DFT results

DFT-r2SCAN run on HgBeSe2 (space group Pna21, #33) finished: Frohlich binding (hole) = 26 meV, Frohlich binding (electron) = 13 meV
DFT-r2SCAN run on zinc blende CdSe (space group F-43m, #216) finished: Frohlich binding (hole) = 25 meV, Frohlich binding (electron) = 9 meV